DFT results

At the PBEsol level, Zn2HgMgTeSe3 [P1] shows a cell volume V of 209.7 Å³, a number of atoms in the cell of 8 and a volume per atom of 26.22 Å³.
According to r²SCAN, InAgMgTe3 [Cm] has a cell volume V of 408.0 Å³ and a number of atoms in the cell of 12.
According to r2SCAN+rVV10, PbCl2-type ZrSb2 has a cell volume V of 287.9 Å³ and a number of formula units Z of 4.
According to HSE06, Hf2GeAsS4 [P-3m1] has a cell volume V of 415.8 Å³ and a number of atoms in the cell of 16.
At the LDA level, SnReS4 [R3m] shows a cell volume V (hexagonal axes) of 338.8 Å³ and a number of formula units Z of 3.
At the PET-OMat-S (machine-learned potential) level, NiPtGe [P4/nmm] shows a cell volume V of 83.51 Å³ and a number of atoms in the cell of 6.
According to optB86b-vdW+U, CuGaO2 [P4mm] has a cell volume V of 50.39 Å³, a number of formula units Z of 1 and a volume per atom of 12.60 Å³.
According to r2SCAN+rVV10, 1T-HfSe2 has a cell volume V (Z = 1) of 75.70 Å³.